Na2Cu11Au6 (R-3m) by DFT-r2SCAN -> unit cell volume (hexagonal axes, 57 atoms) 868.1 Å³
CoNiAl6 (R3m) by MACE-MPA-0 (machine-learned potential) -> unit cell volume (hexagonal axes) 352.5 Å³, number of formula units Z 3
tetragonal LiNiP (P4/nmm) by r2SCAN+rVV10 -> unit cell volume 78.54 Å³, number of formula units Z 2
NaK3Br4 (Cmmm) by MACE-MPA-0 (machine-learned potential) -> unit cell volume (16 atoms) 563.1 Å³